crystal & space group & method & result \\
\hline
Co$_2$WN$_3$(010) & Imm2 & DFT-r2SCAN & surface energy γ 1.09 J/m2 \\
Sm2Pt3Ge5 & Ibam & DFT-r2SCAN & ρ$_{calc}$ 10.98 g/cm3; E$_{compound}$ − E$_{competing}$ phases 20 meV per atom; N(E$_F$) 0.25 per eV per atom \\
RbLaCu$_2$As$_2$ & P-3m1 & DFT-r2SCAN & NN Cu–As separation 2.45 angstrom; NN La–As separation 3.14 angstrom; NN Rb–Cu separation 3.60 angstrom \\
Hf2Fe5GeB2 & P4/mbm & DFT-r2SCAN & DOS at E$_F$ 0.45 per eV per atom \\